First-principles data

Formula; Space group; Theory; Result
Zr5Ti4; P6/mmm; DFT-r2SCAN; "unit cell volume 187.8 Å³; number of formula units Z 1; volume per atom 20.87 Å³"
In5P3Bi2; I-4m2; MACE-MPA-0 (machine-learned potential); unit cell volume (Z = 2) 628.6 Å³
Au2Ca2BiSb; P-4m2; r2SCAN+D3(BJ)-ATM; "volume of the unit cell 157.3 Å³; number of formula units Z 1"
Nd2(C4H4O4)2(C2O4)·2H2O; P-1; r2SCAN+rVV10; unit cell volume (38 atoms) 369.0 Å³
Cu3Ag3Al2; Pmm2; DFT-HSE06; "volume of the conventional unit cell (8 atoms) 118.6 Å³; volume per atom 14.83 Å³"
tetragonal rutile SnO2; -; DFT-PBEsol; volume of the conventional unit cell (6 atoms) 76.24 Å³
RuAl2; P4/mmm; PW91; "unit cell volume 50.93 Å³; number of formula units Z 1"
WTi2Se6; P-31m; DFT-PBEsol; unit cell volume (Z = 1) 188.3 Å³
Sc3PtNi2; P4/mmm; DFT-PBEsol; "cell volume V 95.67 Å³; number of atoms in the cell 6"
YZr2Sn; Cmcm; DFT-r2SCAN; unit-cell volume (Z = 4) 389.4 Å³
tetragonal HfH2; -; DFT-PBEsol; "volume of the unit cell 50.61 Å³; number of atoms in the cell 6; volume per atom 8.436 Å³"
Ti2TaNbCu8; C2/m; HISS; unit cell volume (24 atoms) 320.4 Å³